Calculated properties

With r2SCAN+rVV10, we obtain for CdAsCl (No. 11) a zz component of the Cl electric-field-gradient tensor in its principal axis system of -6.71 ×10²¹ V/m², an EFG asymmetry parameter η at the Cl site of 0.08, an abs(CQ) for Cl of 13.3 MHz and a Cl NQR frequency ν_NQR (highest line) of 6.64 MHz.